First-principles data

Cu₂SO₄ (C2/c); HSE06; electronic permittivity 2.95; refractive index 1.72; birefringence 0.063; reflectance below the gap 0.070; electronic polarisability 8.53 Å³ per formula unit
TiAlLiO₄ (Imma); r²SCANh; electronic permittivity 3.75; lowest optical vibration at Γ -21 cm⁻¹; highest vibration at Γ, with the longitudinal shift 817 cm⁻¹
TmTlTe₂ (R3̄m); HSE06; electronic permittivity 8.67; refractive index 2.94; birefringence 0.128; reflectance below the gap 0.243; electronic polarisability 22.8 Å³ per formula unit
MgSrGe₂O₆ (C2/c); r2SCAN; electronic permittivity 3.17; ionic permittivity 6.21; refractive index 1.78; birefringence 0.031; reflectance below the gap 0.079; electronic polarisability 12.5 Å³ per formula unit
Nb3V5O20 (P4); r²SCAN+U; electronic permittivity 5.17; lowest optical vibration 64 cm⁻¹; highest vibration at Γ, with the longitudinal shift 1039 cm⁻¹; largest principal refractive index 2.39; largest principal Born charge of V 8.78 e
ZnRbP₃O₉ (R32); HSE06; electronic permittivity 2.22; refractive index 1.49; birefringence 0.014; reflectance below the gap 0.039; electronic polarisability 15.4 Å³ per formula unit
MoZrCa₂O₆ (P2₁/c); r²SCAN+U and HSE06; electronic permittivity 4.75; ionic permittivity 21.4; refractive index 2.18; birefringence 0.052; reflectance below the gap 0.138; electronic polarisability 16.5 Å³ per formula unit
C₁₆H₁₆CdN₆O₈ (P1̄); r²SCAN and r²SCAN+rVV10; electronic permittivity 2.92; ionic permittivity 1.37; refractive index 1.71; birefringence 0.268; reflectance below the gap 0.068; electronic polarisability 39.9 Å³ per formula unit
ScMnF₇ (P2₁); r²SCAN+U and HSE06; electronic permittivity 2.65; ionic permittivity 7.06; refractive index 1.63; birefringence 0.029; reflectance below the gap 0.057; electronic polarisability 9.14 Å³ per formula unit
Ca2Mg2As2O (I4/mmm); r2SCAN; electronic permittivity 7.52; ionic permittivity 10.7; refractive index 2.74; birefringence 0.083; reflectance below the gap 0.217; electronic polarisability 21.7 Å³ per formula unit
FeTiTe (F-43m); HSE06; electronic permittivity 17.3; refractive index 4.16; birefringence 0.000; reflectance below the gap 0.375; electronic polarisability 10.1 Å³ per formula unit
V₂Co₂SrO₈ (I4₁cd); r²SCAN+U and HSE06; electronic permittivity 4.19; ionic permittivity 8.53; refractive index 2.05; birefringence 0.013; reflectance below the gap 0.118; electronic polarisability 19.5 Å³ per formula unit
CuBiF₆ (R3̄); HSE06; electronic permittivity 3.86; refractive index 1.97; birefringence 0.093; reflectance below the gap 0.106; electronic polarisability 13.4 Å³ per formula unit
TiFeO₃ (P1); HSE06; electronic permittivity 5.27; refractive index 2.30; birefringence 0.171; reflectance below the gap 0.155; electronic polarisability 7.45 Å³ per formula unit [experiment: TiFeO3 (ilmenite, R-3): refractive index 2.7 (at 589 nm, in the basal plane)]
FeCoF₅ (Immm); r²SCAN+U and HSE06; electronic permittivity 2.47; ionic permittivity 8.90; refractive index 1.57; birefringence 0.054; reflectance below the gap 0.049; electronic polarisability 7.16 Å³ per formula unit
Cu2CrSe4 (I-42m); HSE06; electronic permittivity 8.92; refractive index 2.99; birefringence 0.306; reflectance below the gap 0.248; electronic polarisability 26.4 Å³ per formula unit